- SrC2-I: HSE06@PBE computed direct band gap 3.760 eV
- cubic CaF2: HSE computed direct band gap 9.446 eV; vs expt.: smallest direct gap = 11.7 eV (fluorite, single crystal, Γ15-Γ1 interband transition, above exciton peak, reflection spectra)
- Zn2BeS2Se [P3m1]: PBEsol+U computed direct band gap 2.025 eV
- ZrSSe, 2D sheet, bilayer, 180° twist, S on top of Se: HSEsol computed direct band gap 1.850 eV
- B3 AlSb: DFT-LDA computed direct band gap 1.304 eV; vs expt.: smallest direct gap = 2.3 eV (zincblende, 0 K, at zone centre)
- AuYO2 [P63/mmc], in the unit cell of ScAuO2: GW (G₀W₀@PBE) computed direct band gap 2.659 eV
- ZrHfO4 [P21/c]: PBE0@PBE computed direct band gap 6.444 eV
- SnTl2Cl6 [Fm-3m], (001) biaxial strain, ε = -3.6%: r²SCAN computed direct band gap 2.696 eV